Computed values

r2SCAN+rVV10 predicts that a film of YFeO3(100) on Rh2O3(001) has a work of separation of 3.17 J/m², a shortest distance across of 1.95 Å and an interface dipole of -1.32 eV.

r2SCAN gives monoclinic RuO2H in P21, monoclinic (no spin) an energy of formation of -1.00 eV per atom.

r2SCAN predicts that HfCuAl in Amm2 has a net moment of 0.29 μB per atom.

MACE-MPA-0 (machine-learned potential) predicts that V substituting for Si (10-fold site) in Nb5Si3 in Fmmm (1 in 12) has a substitution energy of 2.75 eV.

r2SCAN gives the amorphous Al2O3–largely disordered Zr3Tc interface, with 7 O/nm² at the interface (remark: a learned potential made the glass; this method failed its lab check) an effective work function of 3.365 eV.

r2SCAN predicts that orthorhombic ordered BaMg0.5Zn1.5 in Cmcm, orthorhombic has a plasma frequency of 2.78 eV, a rms Fermi velocity of 3.99 ×10⁵ m/s, a resistivity times mean free path of 27.9 ×10⁻¹⁶ Ω m², a lowest plasma frequency of 1.40 eV, a highest plasma frequency of 3.61 eV and a resistivity times mean free path along best axis of 17.6 ×10⁻¹⁶ Ω m².

an optimally tuned hybrid with spin-orbit coupling predicts that orthorhombic ZnAlON in Pmc21, orthorhombic has a calculated band gap of 4.17 eV.

r2SCAN gives monoclinic Na2SrMg(PO4)2 in C2/c, monoclinic an electron mass (at 12° from the normal to the ab plane) of 0.46 m_e and an electron mass (across that direction) of 0.49 m_e.

HSE06+SOC predicts that p-type transport in gahnite (zinc aluminate) has a Seebeck coefficient at 300 K (doping 1e+18 per cm³) of 730 μV/K, a Seebeck coefficient at 300 K (doping 1e+19 per cm³) of 531 μV/K, a Seebeck coefficient at 300 K (doping 1e+20 per cm³) of 334 μV/K and a Seebeck coefficient at 300 K (doping 1e+21 per cm³) of 146 μV/K.

As measured, SiP (Cmc21) has a formation enthalpy of -15 kcal/mol. r2SCAN predicts that SiP in P42/m has an energy of formation of -0.16 eV per atom.

r2SCAN+rVV10 predicts that P6/mmm VB2(10-11) on Cmc21 Bi2GeO5(110) (remark: this method failed a lab check: work of separation) has a work of separation of 0.839 J/m².

r2SCAN+rVV10 predicts that the (110) surface of orthorhombic HgZn2GaAsSe3 in Pmm2, orthorhombic has a surface energy of 0.64 J/m².